Task: estimate the r2SCAN+rVV10 result for C14H10ClNO3S (space group P-1).
Answer: EFG tensor eigenvalue V_zz for N -9.36 ×10²¹ V/m², electric field gradient asymmetry η at the nitrogen nucleus 0.17, absolute value of the nuclear quadrupole coupling constant of nitrogen 4.63 MHz, frequency of the uppermost N NQR line 3.67 MHz, EFG tensor eigenvalue V_zz for S 6.00 ×10²¹ V/m² and electric field gradient asymmetry η at the sulfur nucleus 0.14

Task: estimate the DFT-r2SCAN result for Y12Co6Pd (space group Im-3, cubic).
Answer: mean atomic volume 24 A^3/atom